Calculated properties

According to r2SCAN meta-GGA, MgGa6Sn2 (space group C2/m) has a states at the Fermi level per eV per atom of its element (Ga 4s) of 0.091, a states at the Fermi level per eV per atom of its element (Ga 4p) of 0.26, a states at the Fermi level per eV per atom of its element (Sn 5s) of 0.059 and a states at the Fermi level per eV per atom of its element (Sn 5p) of 0.43.